First-principles data

Formula & Space group & Theory & Calculated electronic band gap [eV] \\
\hline
Zr$_3$TeCl$_7$ & #156 & HSE06 & 1.2 \\
BaAuBi & #187 & HSE06 & 0.0 \\